We ran r2SCAN+rVV10 on C6H12O4S (P2_1, monoclinic) and found that its incompressibility is 22 GPa.
We ran r²SCAN on intermetallic Pd2AuAl (P4/mmm, tetragonal) and found that its incompressibility is 177 GPa.
We ran rev-vdW-DF2 on NbS2H (R3m, rhombohedral) and found that its incompressibility is 57 GPa.
When Na3BiO(OH)4·2H2O (P-1, triclinic) is calculated with r2SCAN+rVV10, the incompressibility is 34 GPa.
When Bi4InSe7 (P-3m1) is calculated with r2SCAN+rVV10, the incompressibility is 33 GPa.
When MnSeO3 (Pnma) is calculated with r2SCAN+U, the incompressibility is 88 GPa.
When the zirconium rhodium silicide Zr4RhSi (I422, tetragonal) is calculated with r²SCAN, the incompressibility is 132 GPa.
When the magnesium mercury zinc telluride MgHg2Zn3Te6 (Cm, monoclinic) is calculated with SevenNet-0 (machine-learned potential), the incompressibility is 38 GPa.
We ran r²SCAN on NbO2F (Cc, monoclinic) and found that its incompressibility is 23 GPa. In the lab, NbO2F (Pm-3m) shows a bulk modulus of 24.8 GPa.
When the palladium sulfide Pd3S2 (R32, rhombohedral) is calculated with r²SCAN, the incompressibility is 113 GPa.
When Cu6InO8Cl (Fm-3m, cubic) is calculated with r²SCAN, the incompressibility is 165 GPa.
When intermetallic Sc8Co2Ru (C2/m, monoclinic) is calculated with r²SCAN, the incompressibility is 86 GPa.
When Mn2Te3Se (Pm, monoclinic) is calculated with r2SCAN+rVV10, the incompressibility is 36 GPa.
When intermetallic CaPd6In (P-6m2, hexagonal) is calculated with r²SCAN, the incompressibility is 131 GPa.
We ran r²SCAN on NiIrGa (P3m1) and found that its incompressibility is 232 GPa.
We ran r2SCAN+rVV10 on C4H4ClCuN2S (P-1, triclinic) and found that its incompressibility is 20 GPa.
We ran r²SCAN on the rhodium iridium boride RhIrB (P2_1/m, monoclinic) and found that its incompressibility is 264 GPa.
When the barium scandium oxide Ba3Sc4O9 (R-3m, rhombohedral) is calculated with SevenNet-l3i5 (machine-learned potential), the incompressibility is 118 GPa.
We ran LAK on γ-TiAl and found that its incompressibility is 117 GPa. Experimentally, TiAl (γ, P4/mmm) has a bulk modulus of 110 GPa (298 K).
When the silver nickel titanium sulfide Ag2NiTi2S6 (P-31m, trigonal) is calculated with r²SCAN, the incompressibility is 69 GPa.
We ran GGA-PBEsol on Hf3NbC2N2 (Pmm2, orthorhombic) and found that its incompressibility is 276 GPa.
We ran r²SCAN on BaSrY4O8 (Pmc21) and found that its incompressibility is 124 GPa.
We ran r²SCAN on intermetallic Nb3Ta2W3 (Immm, orthorhombic) and found that its incompressibility is 227 GPa.
We ran r2SCAN+rVV10 on Sn6Se5S (C2/m, monoclinic) and found that its incompressibility is 56 GPa.